Simulation summary

Crystal; Symmetry; Case; Functional; Remark; Formation enthalpy [eV/atom]
Cs2PuI4Cl2; C2/m; -; r2SCAN+rVV10; -; -1.76
Hf4AgHgN2; P-6m2; (1+1) SL; GGA-PBEsol; -; -1.03
Ca3Sc2Si3O12; Ia-3d; -; r²SCAN; -; -3.46
Ni3MoO6; R3; -; r2SCAN+U; -; -1.47
SnCdS2; P-3m1; -; TM; -; -0.49
RhCd4; Im-3m; -; r²SCAN; -; -0.11
La4Rh8P9; Cmcm; -; r²SCAN; -; -1.22
InPO4; I-4; -; r²SCAN; doubtful: it includes the strain energy of another functional's geometry; -2.08
Ce2Pt8P; Amm2; -; r²SCAN; -; -0.99
BaRu3O9; P21/m; -; r²SCAN; -; -1.34
HfMnPt2; P4/mmm; -; WC; -; -0.77
CaLaPt2As2; P-3m1; -; r²SCAN; -; -1.31
CuNiBi2In8; I4/mmm; -; r2SCAN+rVV10; -; -0.02
AcCuS2; P21/c; -; r²SCAN; -; -1.69
Al2PSb; I-42d; -; PET-OMAD-S+D3(BJ) (machine-learned potential); -; -0.25
La3Zr; I4/mmm; -; r²SCAN; -; 0.16